First-principles data

Formula; Space group; Theory; Remark; Result
CdTe; P42/mnm; PET-OMat-S (machine-learned potential); -; cell volume V (8 atoms) 306.6 Å³
ordered Cd1.5Hg0.5BeTe3; P3m1; DFT (r2SCAN); -; "cell volume V (12 atoms) 371.9 Å³; volume per atom 30.99 Å³"
ScOsB2; Pnma; DFT (PBE); -; cell volume V (Z = 4) 181.8 Å³
cubic SrTiO3; -; TPSS; -; cell volume V (Z = 1) 60.65 Å³
TaNb2WS8; Pmm2; rev-vdW-DF2; -; cell volume V (12 atoms) 228.8 Å³
CsNa3C24; P-6m2; DFT (r2SCAN); -; "cell volume V 391.7 Å³; number of formula units Z 1"
β-HgS; -; r2SCAN+SOC; -; "cell volume V 207.9 Å³; number of formula units Z 4"
RbRhF6; R-3m; DFT (LDA); -; "cell volume V (hexagonal axes) 341.5 Å³; number of formula units Z 3"
HfPdSi; Pnma; DFT (PBEsol); -; "cell volume V 188.8 Å³; number of formula units Z 4"
PdSeO3; P21/m; DFT (LDA); -; cell volume V (10 atoms) 136.5 Å³
EuIn; P4/mmm; DFT (r2SCAN); -; cell volume V (2 atoms) 61.14 Å³
HgAsBr; P21/m; r2SCAN+rVV10; -; "cell volume V (Z = 2) 179.9 Å³; volume per atom 29.98 Å³"
K3HF2; P-3m1; DFT (r2SCAN); -; "cell volume V (Z = 1) 118.8 Å³; volume per atom 19.80 Å³"
Pb3(AsO4)2; R-3m; DFT (r2SCAN); -; cell volume V (hexagonal axes, Z = 3) 565.5 Å³
HfO2; Pnma; DFT (r2SCAN); doubtful: two programs disagree under PBEsol; "cell volume V 139.0 Å³; number of atoms in the cell 12; volume per atom 11.58 Å³"
wurtzite AlAs; -; MACE-MPA-0 (machine-learned potential); -; "cell volume V 94.04 Å³; number of atoms in the cell 4"
Y2ScInN4; Cm; PET-OMAD-S (machine-learned potential); -; "cell volume V 209.7 Å³; number of formula units Z 2"
SiGeCO6; P2; DFT (LDA); -; cell volume V (9 atoms) 106.2 Å³
HfZr2N3; P21/m; DFT (PBE); -; cell volume V (12 atoms) 143.5 Å³
TeO3; Pnna; DFT (r2SCAN); -; "cell volume V 206.0 Å³; number of atoms in the cell 16"
ordered PbSe0.5Te0.5; P4/nmm; hybrid DFT (HSE06); -; "cell volume V 256.6 Å³; number of atoms in the cell 8"
IrIn2BiO8; Cmmm; DFT (r2SCAN); -; "cell volume V (Z = 2) 306.4 Å³; volume per atom 12.77 Å³"
SrMg2Au2Al2; R-3m; rev-vdW-DF2; -; cell volume V (hexagonal axes, Z = 3) 475.5 Å³
Ge4Ga4Bi4Se3S; P3m1; HSE06+D3; -; "cell volume V 454.3 Å³; number of formula units Z 1"